{"formula": "tetragonal TiNbRh5Cu2Al5", "sg": "P4mm", "xc": "SevenNet-0 (machine-learned potential)", "volume of the unit cell [Å³]": 195.7, "number of formula units Z": 1}
{"formula": "monoclinic PtRhS4", "sg": "C2/m", "xc": "r2SCAN+rVV10", "volume of the unit cell (12 atoms) [Å³]": 206.6, "volume per atom [Å³]": 17.22}
{"formula": "monoclinic NaDyO2", "sg": "C2/c", "xc": "r2SCAN", "volume of the unit cell (32 atoms) [Å³]": 433.9}
{"formula": "1T-nickel ditelluride", "sg": "P-3m1", "xc": "HSEsol+SOC", "volume of the unit cell [Å³]": 65.96, "number of formula units Z": 1}
{"formula": "trigonal Cd3Hf2SnO9", "sg": "P3m1", "xc": "PBEsol", "volume of the unit cell [Å³]": 204.2, "number of atoms in the cell": 15}
{"formula": "orthorhombic Sc2Ni2Pb", "sg": "Cmmm", "xc": "r2SCAN", "volume of the unit cell [Å³]": 179.3, "number of atoms in the cell": 10, "volume per atom [Å³]": 17.93}
{"formula": "CeFe2H6", "sg": "Cmmm", "xc": "r2SCAN", "volume of the unit cell [Å³]": 152.8, "number of formula units Z": 2}
{"formula": "PdSi2", "sg": "Fm-3m", "xc": "r2SCAN", "volume of the unit cell [Å³]": 192.0, "number of formula units Z": 4}